First-principles data

Mo8B3 (P4), (001) surface by r²SCAN => surface energy 2.77 J/m²
Ni3PdZn4 (R-3m) by r²SCAN => field gradient Vzz (Pd) -0.53 ×10²¹ V/m², field gradient's asymmetry (Pd) 0.00, quadrupole coupling size (Pd) 8.49 MHz, highest NQR line (Pd) 2.55 MHz
BaMg₃Al (No. 11) by r²SCAN => nearest neighbours (Mg–Al) 2.83 Å, nearest neighbours (Ba–Al) 3.48 Å
C₁₂H₈MnN₁₀ (No. 2) by r²SCAN+rVV10 => energy above hull 323 meV/atom, cohesive energy 5.12 eV/atom, density 1.65 g/cm³
Ba₆Te₂Se₃S (No. 12) by r²SCAN+SOC => undoped Seebeck coefficient (best conducting, 900 K) -323 μV/K, undoped Seebeck coefficient (second, 900 K) -490 μV/K, undoped Seebeck coefficient (third, 900 K) -781 μV/K
Y₄AuPTe₂ (No. 10) by r²SCAN+rVV10 => mean interband ε2 from 800 to 2500 nm 20
V₃WTe₇Se (No. 160) by r²SCAN+rVV10 => elastic constant (C11) 110 GPa, elastic constant (C12) 33.6 GPa, elastic constant (C13) 15.9 GPa, elastic constant (C33) 38.1 GPa, elastic constant (C44) 14.1 GPa, elastic constant (C14) 3.0 GPa
SrCoZnP (No. 129) by HSE => calculated band gap 0.00 eV
LaPd2BiAs (P4/nmm) by r²SCAN => interband ε2 (0.5 eV) 54, interband ε2 (0.75 eV) 46, interband ε2 (1 eV) 34, interband ε2 (1.25 eV) 21, interband ε2 (1.5 eV) 13, interband ε2 (2 eV) 16
sulvanite-type Cu₃VSe₄, Cuᵢ center by r²SCAN with HSE06 band edges => unpaired electrons (charge +1) 0.00, unpaired electrons (charge 0) 1, unpaired electrons (charge -1) 2
Ba₄PtPd₂ (No. 122), Pd_Pt (q = 0) center, 28-atom host supercell by HSE => density of states within about 0.4 eV of the Fermi level 0.465 states/eV per atom
ScHf3Zr4N8 (R-3m) by r²SCAN => states at Fermi level with spin-orbit coupling 0.30 per eV per atom, cohesive energy with spin-orbit coupling 7.14 eV/atom
CuNi₂Fe₃(PO₄)₆ (No. 146) by r²SCAN+U => nearest neighbours (P–O) 1.52 Å, nearest neighbours (Fe–O) 1.90 Å, nearest neighbours (Cu–O) 1.93 Å, nearest neighbours (Ni–O) 2.10 Å
Rb2NpO4 (I4/mmm) by HSE => calculated least direct gap 3.47 eV, calculated band gap with spin-orbit coupling 2.94 eV
Cu3AsSeS3 (Cm) by r²SCAN => interband ε2 (0.5 eV) 11, interband ε2 (0.75 eV) 19, interband ε2 (1 eV) 13, interband ε2 (1.25 eV) 9.1, interband ε2 (1.5 eV) 5.8, interband ε2 (2 eV) 6.2
Pd2In (Pnma) by r²SCAN => plasma energy 5.3 eV, root mean square Fermi speed 0.66 ×10⁶ m/s, coupling weighted logarithmic mean phonon energy 11 meV, coupling weighted root mean square phonon energy 13 meV, lambda times mean square phonon energy 47 meV², phonon energy below which half of lambda lies 12 meV
Cs₄PbSn₃Cl₁₂ (No. 229) by r²SCAN+rVV10 => field gradient Vzz (Cs) 0.36 ×10²¹ V/m², field gradient's asymmetry (Cs) 0.00, quadrupole coupling size (Cs) 0.030 MHz, highest NQR line (Cs) 0.006 MHz, field gradient Vzz (Pb) 0.00 ×10²¹ V/m², field gradient Vzz (Sn) 0.094 ×10²¹ V/m²
K₂ZnSi₂O₆ (No. 20), at T = 300 K by r²SCAN => lattice thermal conductivity within one 100 nm grain (a) 1.0 W/(m K), lattice thermal conductivity within one 100 nm grain (b) 1.2 W/(m K), lattice thermal conductivity within one 100 nm grain (c) 1.8 W/(m K)
RbF·H₂O (No. 62) by r²SCAN shifted to the HSE06 gap => refractive index at long wavelengths 1.42, electronic permittivity 2.02, refractive index at 589 nm 1.43, birefringence at long wavelengths 0.027, birefringence at 589 nm 0.027, Abbe number 92
TaPdAl (I4mm) by r²SCAN => field gradient Vzz (Ta) 9.99 ×10²¹ V/m², field gradient's asymmetry (Ta) 0.00, quadrupole coupling size (Ta) 766 MHz, highest NQR line (Ta) 164 MHz, field gradient Vzz (Pd) -0.26 ×10²¹ V/m², field gradient's asymmetry (Pd) 0.00
HgCd₂SeS₂ (No. 36) by HSE06+SOC => undoped Seebeck coefficient (900 K) -589 μV/K
HfVN2 (Pmmn) by OFR2 (remark: not the ground state; doubtful: it includes the strain energy of another functional's geometry) => energy of formation -1.57 eV per atom
YMgPt₂ (No. 123) by r²SCAN => plasma frequency 6.54 eV, rms Fermi velocity 9.14 ×10⁵ m/s, resistivity times mean free path 11.1 ×10⁻¹⁶ Ω m², lowest plasma frequency 5.76 eV, highest plasma frequency 6.90 eV, resistivity times mean free path along best axis 10.1 ×10⁻¹⁶ Ω m²
Si(110) (Fd-3m)/CaNb₂O₆(010) (Pbcn) by r²SCAN+rVV10 => work of separation 1.53 J/m², shortest distance across 1.69 Å, interface dipole 1.31 eV
Sr₈AlRh₃O₁₆ (No. 121) by HSE => sizes of the largest moments within atomic spheres (Rh) 0.90 μB, sizes of the largest moments within atomic spheres (O) 0.16 μB
V₅CoRu₆ (No. 65) by r²SCAN => mean Bader charge (V) 1.14 e, mean Bader charge (Co) 0.18 e, mean Bader charge (Ru) -0.98 e
Pd₃Ni₃GeSi₂ (No. 189) by HSE (remark: doubtful: it includes the strain energy of another functional's geometry) => energy of formation -0.65 eV per atom
Li₃Pm₂TbSe₆ (No. 12) by r²SCAN => electron mass (along b) 0.41 m_e, electron mass (along a) 0.42 m_e, electron mass (normal to the ab plane) 0.51 m_e
FeRuRhSi (No. 216) by r²SCAN => mean Bader charge (Fe) 0.74 e, mean Bader charge (Ru) -0.59 e, mean Bader charge (Rh) -0.71 e, mean Bader charge (Si) 0.56 e
Rh₂ZnGa (No. 123) by PET-MAD-S 1.6 (machine-learned potential) => elastic constant C44 91.45 GPa, Poisson's ratio (Hill average) 0.291, longitudinal speed of sound in a polycrystal 5.314 km/s, transverse speed of sound in a polycrystal 2.885 km/s, elastic Debye temperature 403.7 K
Y3Se2 (P-3m1) by r²SCAN+rVV10 => electrons per atom (filled shells, Y 4d) 2.1, band centre from the Fermi level (filled shells, Y 4d) -2.67 eV, electrons per atom (filled shells, Se 4p) 4.6, band centre from the Fermi level (filled shells, Se 4p) -5.11 eV
Mg₈Ni₁₅CrO₂₄ (No. 35) by r²SCAN+U => density 5.66 g/cm³, energy above competing phases 41 meV/atom